Simulation summary

| compound | space group | theory | volume of the conventional unit cell [Å³] | number of formula units Z |
|---|---|---|---|---|
| titanium zinc antimonide Ti6ZnSb2 | P-62m, No. 189 | rMS-RPBEl | 162.4 | 1 |